Calculated properties

We ran HSE06+D3 on Mg5Te4Se in R3m and found that its theoretical band gap is 1.6 eV.
When TiReS4 in P-3m1 (at 2 GPa) is calculated with LDA, the DOS near EF (about ±0.4 eV) is 0.648 states/eV per atom, the DOS spin polarization near EF is 3.31 % and the maximum spin magnetic moment on a single atom is 0.177 μB.
We ran LDA+U on Ca₂MnS₃ in No. 164 (remark: not the ground state) and found that its average electron effective mass is 0.40 m_e.
We ran r2SCAN shifted to the HSE06 gap with spin–orbit coupling on Sr3PbBr6Cl2 in C2/m and found that its refractive index n (λ → ∞) is 1.84, its ion-clamped dielectric constant is 3.38, its real refractive index (589 nm) is 1.89, its long-wavelength birefringence is 0.049, its birefringence (λ = 589 nm) is 0.054 and its reciprocal dispersive power is 20.
When Eu₂GeO₄(CO₃) in No. 2 is calculated with r²SCAN, the energy above the hull (EAH) is 0.0 meV/atom, the E_coh per atom is 5.68 eV per atom and the ρ is 6.02 g cm⁻³.
We ran r²SCAN on Ca2Rh5Sn4 in Fmmm and found that its DOS at EF with SOC is 0.41 per eV per atom.
When LiAgTe in F-43m is calculated with r²SCAN, the average electron effective mass is 0.15 m_e.
We ran r²SCAN on GaOF in No. 92 and found that its frequency of the highest phonon mode is 819 cm^-1, its maximum longitudinal phonon frequency at the Gamma point is 819 cm^-1, its arithmetic mean of the phonon frequencies is 358 cm^-1, its Debye temperature from the first moment of the phonon density of states is 687 K, its width of the largest phonon bandgap is 107 cm^-1 and its ZPE is 66.6 meV/atom.